DFT results

Gd6CrSi2S14 (P1) was studied in r²SCAN, where its valence-band hole effective mass at an angle of 12° to a equals 22 m0 and its hole effective mass at 10° from [011] equals 41 m0.